Ba2GaTiTe5 (Cmc21, orthorhombic) by r2SCAN+rVV10 => modulus of rigidity 18.2 GPa, E-modulus 46.2 GPa, Poisson coefficient 0.27, mass density 5.67 g/cm³, bulk modulus 32.7 GPa, universal anisotropy index (5G_V/G_R + K_V/K_R − 6) 1.0